Computed values

formula, symmetry, method, result
Mg6PdPt2, #164, r²SCAN, Pd 4d electron count per atom (filled states) 9.7; normalized first moment of the occupied Pd 4d projected density of states about EF -3.26 eV; Pt 5d electron count per atom (filled states) 9.5; normalized first moment of the occupied Pt 5d projected density of states about EF -3.38 eV
La2Pd4ZnSi3, #115, r²SCAN, Zn 3d electron count per atom (filled states) 10; normalized first moment of the occupied Zn 3d projected density of states about EF -7.59 eV; Si 3p electron count per atom (filled states) 2.9; normalized first moment of the occupied Si 3p projected density of states about EF -3.06 eV
Rb2Cd3Cl8, C2/m, r2SCAN+rVV10, Rb 4p electron count per atom (filled states) 6.0; normalized first moment of the occupied Rb 4p projected density of states about the VBM -8.43 eV; Cd 4d electron count per atom (filled states) 10; normalized first moment of the occupied Cd 4d projected density of states about the VBM -6.30 eV; Cl 3p electron count per atom (filled states) 5.7; normalized first moment of the occupied Cl 3p projected density of states about the VBM -1.15 eV
K3Ag3HgBr8, #166, r2SCAN+rVV10, Br 4p electron count per atom (filled states) 5.6; normalized first moment of the occupied Br 4p projected density of states about the VBM -2.10 eV